Calculated properties

compound & symmetry & method & result \\
\hline
CoPd7Be8 & #221 & r²SCAN & density 8.43 g/cm³; energy above competing phases 7 meV/atom; cohesive energy 4.52 eV/atom; states at Fermi level 0.25 per eV per atom \\
CuMg5O6 & C2/m & r2SCAN+U & density 4.16 g/cm³; energy above competing phases 30 meV/atom \\